First-principles data

Formula; Symmetry; System; Theory; Remark; Result; expt.
Cu2SiSe2S; Cmc2_1; -; DFT (r2SCAN); -; "electric field gradient (EFG) V_zz at selenium nuclei 25.5 ×10²¹ V/m²; EFG asymmetry parameter η at the Se site 0.06; electric field gradient (EFG) V_zz at sulfur nuclei -11.2 ×10²¹ V/m²; EFG asymmetry parameter η at the S site 0.80; magnitude of the S quadrupole coupling constant 18.8 MHz; highest NQR transition frequency for S 10.4 MHz"; -
BaSrBiF; P4/nmm; -; DFT-LDA; doubtful: it includes the strain energy of another functional's geometry; formation energy from the elements -2.02 eV per atom; -
MnNiPdAl; F-43m; -; DFT (r2SCAN); elastically unstable; "elastic stiffness C11 155 GPa; elastic stiffness C12 161 GPa; elastic stiffness C44 97.8 GPa"; -
ScSn2 on ZnSe(001); -; -; r2SCAN with HSE06 band edges; this method failed its lab check; "Schottky barrier height for electrons 0.64 eV; Schottky barrier height for holes 1.65 eV"; -
Hf2AsTe2; R-3m; -; r2SCAN+rVV10; -; "shear elastic modulus 28.3 GPa; elastic modulus (E) 69.6 GPa; Poisson's ratio 0.23; mass density 8.85 g/cm³; bulk modulus −V(∂P/∂V) 38.5 GPa; universal anisotropy index A^U 1.8"; -
YZrPt2; P21/m; -; DFT (r2SCAN); -; "elastic stiffness C11 182 GPa; elastic stiffness C12 139 GPa; elastic stiffness C13 117 GPa; elastic stiffness C22 189 GPa; elastic stiffness C23 102 GPa; elastic stiffness C33 157 GPa"; -
amorphous B42C41Si10H7 at 2.721 g/cm³; -; -; r2SCAN+rVV10; "a learned potential made the glass; the glass is under strong stress; this method failed its lab check; its conductivities tend to be low"; "Allen–Feldman thermal conductivity κ_AF at 300 K 1.65 W/mK; 300 K thermal diffusivity 0.689 mm²/s"; -
Te2SO7; Pmn21; interstitial O, in the growth that favours it most; r2SCAN+rVV10 with HSE06 band edges; The perfect crystal gains by a distortion that a defect or a carrier set off in another calculation, so it is probably unstable at 0 K, and these numbers are for the undistorted form; midgap formation energy 1.63 eV; -
AgInHfS4; Imma; -; HSE06 with spin–orbit coupling; -; thermoelectric power of the undoped crystal at 900 K -386 μV K⁻¹; -
ZnFe(PO4)2; P2_1/m; -; r2SCAN+U; -; "P rms displacement from equilibrium along a, ⟨u_a²⟩^(1/2), at 298 K 0.082 Å; root-mean-square displacement of phosphorus atoms along b at 298 K 0.076 Å; square root of the c-axis mean-square displacement (MSD) of P at 298 K 0.072 Å; O rms displacement from equilibrium along a, ⟨u_a²⟩^(1/2), at 298 K 0.095 Å; root-mean-square displacement of oxygen atoms along b at 298 K 0.100 Å; square root of the c-axis mean-square displacement (MSD) of O at 298 K 0.094 Å"; -
kesterite Cu2ZnGeS4; I-4; -; AMSET without the carriers' screening of phonons (r2SCAN's bands fitted to HSE06's, with spin-orbit coupling); -; "relative contribution of polar optical phonons to electron scattering in the pure crystal at 300 K 90 %; AMSET peak σS² along the most favourable axis divided by σS² along the least favourable axis at equal n-type doping and 300 K 1.3; n-type PF_max at 300 K (AMSET, best axis) 6.4 μW/(cm K²); electrical conductivity at an electron concentration of 10¹⁹ cm⁻³ and 300 K (AMSET) 281 S/cm; μ_n from AMSET at 300 K and 10¹⁹ electrons/cm³ 176 cm²/(V s)"; -
Zr5Fe3; P4/mmm; -; DFT (r2SCAN); -; interstitial electron count per f.u. 0.02; -
Sr3AgSn3; C2/m; -; DFT (r2SCAN); -; "elastic stiffness C11 72.5 GPa; elastic stiffness C12 21.1 GPa; elastic stiffness C13 19.4 GPa; elastic stiffness C22 80.8 GPa; elastic stiffness C23 23.0 GPa; elastic stiffness C33 75.8 GPa"; -
Co2Pd2Ni; I4mm; (110) face, 3.7 Å thick; DFT (PBEsol); -; surface energy per unit area 2.24 J/m2; -
In2Se3; Cc; -; r2SCAN+rVV10; -; "energy above hull (E_hull) 9 meV atom⁻¹; cohesive energy per atom 3.34 eV per atom; mass density 5.33 g/cm³"; "In2Se3 (phase not stated): cohesive energy = 3.05 eV per atom (heats of formation); In2Se3 (α): density = 5.77 g/cm³ (X-ray density)"
Ba3Mg2Al7; C2/m; cadmium substitutional on magnesium, 1 out of 6; DFT (PBEsol); -; substitution energy -0.14 eV; -